Calculated properties

Crystal & Space group & Functional & Remark & Result \\
\hline
LaB8 & P6/mmm & MS2 & - & volume of the unit cell (9 atoms) 137.0 Å³; volume per atom 15.22 Å³ \\
VZnHgGa & Pmmm & PET-OMat-S (machine-learned potential) & - & unit cell volume (4 atoms) 65.00 Å³ \\
MgScNiCu & F-43m & SCAN & - & cell volume V 242.6 Å³; number of formula units Z 4 \\
CrB-type yttrium monosilicide & - & HSE06 & - & unit cell volume (8 atoms) 172.5 Å³ \\
Mg2La2Au2Si3Ge & C2 & PET-MAD-S 1.6 (machine-learned potential) & - & unit-cell volume 405.9 Å³; number of formula units Z 2 \\
Pt2Cu2Zn7 & Imm2 & r2SCAN & - & unit cell volume 309.3 Å³; number of formula units Z 2; volume per atom 14.06 Å³ \\
FrNi(SeO4)2 & P-1 & r2SCAN+U & - & unit-cell volume 196.7 Å³; number of atoms in the cell 12 \\
Rb3Au7 & Cmmm & r2SCAN & - & unit cell volume (Z = 2) 551.2 Å³ \\
bcc tantalum & - & rev-vdW-DF2 & - & conventional cell volume (2 atoms) 35.84 Å³; volume per atom 17.92 Å³ \\
ZrTi3N4 & R-3m & PET-OMat-S (machine-learned potential) & - & unit cell volume (hexagonal axes) 245.9 Å³; number of formula units Z 3 \\
Li2InO2F & Pmmn & r2SCAN & - & unit-cell volume 122.5 Å³; number of atoms in the cell 12 \\
ReTc5Sn2As12 & Fmm2 & r2SCAN+rVV10 & - & unit cell volume 1370 Å³; number of atoms in the cell 80 \\
SrCaVO4 & I4mm & LDA & - & unit cell volume (14 atoms) 165.5 Å³; volume per atom 11.82 Å³ \\
Pd5Ag2 & R-3m & r2SCAN & - & cell volume (hexagonal axes) 329.1 Å³; number of atoms in the cell 21 \\
Ba2Pd2Ag & C2/c & r2SCAN & - & conventional cell volume (20 atoms) 536.6 Å³; volume per atom 26.83 Å³ \\
L10 MnPd & - & PBE & not the ground state & volume of the conventional unit cell (Z = 1) 30.36 Å³; volume per atom 15.18 Å³ \\